First-principles data

BiAlO3 [Pmc21]; r2SCAN; unit cell volume (Z = 2): 119.1 Å³; volume per atom: 11.91 Å³
β-SnSe [Cmcm]; LDA; volume of the unit cell: 201.0 Å³; number of formula units Z: 4
Sc5AgSe8 [F-43m]; PBEsol; unit cell volume (56 atoms): 1377 Å³; volume per atom: 24.58 Å³
LaSn [Pm-3m]; r2SCAN; cell volume: 62.71 Å³; number of formula units Z: 1